r2SCAN+rVV10 gives Sr2HgBr6 in P21/c a volume of the conventional unit cell of 546.1 Å³ and a number of atoms in the cell of 18.

PET-OMat-S (machine-learned potential) predicts that Co2GdB2C in I4/mmm, #139 has a volume of the conventional unit cell of 130.8 Å³ and a number of formula units Z of 2.

revPBE+D3 gives CdZn2Te3 (cadmium zinc telluride) in C222_1, #20 a volume of the conventional unit cell (Z = 4) of 743.6 Å³.

r2SCAN meta-GGA gives Hf7Hg2H (hafnium mercury hydride) in I4/mmm, #139 a volume of the conventional unit cell of 397.6 Å³, a number of atoms in the cell of 20 and a volume per atom of 19.88 Å³.

r2SCAN+rVV10 gives CdI2-type SiS2 in P-3m1, #164 a volume of the conventional unit cell (Z = 1) of 54.81 Å³ and a volume per atom of 18.27 Å³.

AM05 predicts that rhombohedral AlBiO3 in R3c, #161 has a volume of the conventional unit cell (hexagonal axes) of 331.2 Å³ and a number of formula units Z of 6.

r2SCAN meta-GGA gives CsTa3Mo6Si18N36 in P-6m2 a volume of the conventional unit cell (Z = 1) of 860.2 Å³.

PET-OMat-S (machine-learned potential) gives RhPd5 intermetallic in Cmmm, #65 a volume of the conventional unit cell of 181.1 Å³ and a number of atoms in the cell of 12.

DFT (PBEsol) gives Pb2ZrRuO6 in I4mm a volume of the conventional unit cell of 263.0 Å³, a number of atoms in the cell of 20 and a volume per atom of 13.15 Å³.

CHGNet 0.3.0 (machine-learned potential) gives La2MnAlO6 in P4/mmm a volume of the conventional unit cell of 116.7 Å³ and a number of formula units Z of 1.

DFT (PBEsol) predicts that Cu2TlCsBr3Cl in P1, #1 has a volume of the conventional unit cell of 261.7 Å³, a number of atoms in the cell of 8 and a volume per atom of 32.71 Å³.

DFT-LDA gives rutile-type CaBr2 in P4_2/mnm, #136 a volume of the conventional unit cell (6 atoms) of 186.0 Å³ and a volume per atom of 31.00 Å³.